TaCo3 (R-3m) was studied in PBEsol+DMFT, where its electronic heat capacity coefficient γ equals 10.912 mJ/(mol K²). Within PBEsol+DMFT, WC-type MoC (+2% biaxial strain in the (10-10) plane) is found to have an electronic heat capacity coefficient γ of 1.064 mJ/(mol K²). When unstrained MoC (phase not stated) is measured, the Sommerfeld coefficient is 4.4 mJ/(mol K²) (nearly stoichiometric, composition closest to 1:1). A (110)-oriented surface of Zr3RuO (Cmcm) (6.3 Å film) was studied in PBEsol+DMFT, where its electronic heat capacity coefficient γ equals 5.860 mJ/(mol K²). ZrV2WN2 (Pmma) was studied in PBEsol+DMFT, where its electronic heat capacity coefficient γ equals 7.374 mJ/(mol K²). Within PBEsol+DMFT, Ta2Co (I4/mcm) is found to have an electronic heat capacity coefficient γ of 5.865 mJ/(mol K²). A (0001)-oriented surface of Co3PtNi3 (P63/m) (6.1 Å film) was studied in PBEsol+DMFT, where its electronic heat capacity coefficient γ equals 282.87 mJ/(mol K²). RuCo8 (I4/mmm) was studied in PBEsol+DMFT, where its electronic heat capacity coefficient γ equals 96.21 mJ/(mol K²). Within PBEsol+DMFT, B20 MnSi (-0.5% biaxial strain in the (110) plane) is found to have an electronic heat capacity coefficient γ of 10.848 mJ/(mol K²). In the lab, unstrained MnSi (P213) shows a Sommerfeld coefficient of 36.4 mJ/(mol K²) (heat capacity). Within PBEsol+DMFT, HfVNi4 (Pmmn) (on the lattice of VMoNi4) is found to have an electronic heat capacity coefficient γ of 16.860 mJ/(mol K²). Within PBEsol+DMFT, La3Rh2CdGa2 (Amm2) (on the lattice of La3Rh2InGa2) is found to have an electronic heat capacity coefficient γ of 13.888 mJ/(mol K²). TaVSi6C8 (Pm) (-3% uniaxial strain along [100]) was studied in PBEsol+DMFT, where its electronic heat capacity coefficient γ equals 22.42 mJ/(mol K²). Within PBEsol+DMFT, MoMnCo6 (Amm2) is found to have an electronic heat capacity coefficient γ of 79.688 mJ/(mol K²). Within PBEsol+DMFT, B2 CoGa is found to have an electronic heat capacity coefficient γ of 3.748 mJ/(mol K²). Within PBEsol+DMFT, L21 TiCo2Ge (on the lattice of TiCo2Si) is found to have an electronic heat capacity coefficient γ of 22.156 mJ/(mol K²). Within PBEsol+DMFT, W5Co (Cmmm) (-1.5% uniaxial strain along [100]) is found to have an electronic heat capacity coefficient γ of 40.068 mJ/(mol K²). Within PBEsol+DMFT, YTi2N3 (I4/mmm) (-1% biaxial strain in the (001) plane) is found to have an electronic heat capacity coefficient γ of 6.324 mJ/(mol K²). CoPtSi2 (Pmc21) was studied in PBEsol+DMFT, where its electronic heat capacity coefficient γ equals 2.632 mJ/(mol K²). TiPd2In (Fm-3m) was studied in PBEsol+DMFT, where its electronic heat capacity coefficient γ equals 10.316 mJ/(mol K²). Y2Co2In (Immm) was studied in PBEsol+DMFT, where its electronic heat capacity coefficient γ equals 17.260 mJ/(mol K²). Within PBEsol+DMFT, the (0001) surface of Co (R-3m) (6.7 Å film) is found to have an electronic heat capacity coefficient γ of 35.99 mJ/(mol K²). Ba3Nb2TiO9 (P-3m1) was studied in PBEsol+DMFT, where its electronic heat capacity coefficient γ equals 14.76 mJ/(mol K²). Within PBEsol+DMFT, Rh3AsP (I212121) (+0.8% biaxial strain in the (100) plane) is found to have an electronic heat capacity coefficient γ of 6.175 mJ/(mol K²). Within PBEsol+DMFT, Mo2Si (I4/mcm) (+3.6% shear strain between [100] and [001]) is found to have an electronic heat capacity coefficient γ of 6.114 mJ/(mol K²). Ca2Ni3As (R-3m) (+3.6% shear strain between [0001] and [11-20]) was studied in PBEsol+DMFT, where its electronic heat capacity coefficient γ equals 9.222 mJ/(mol K²).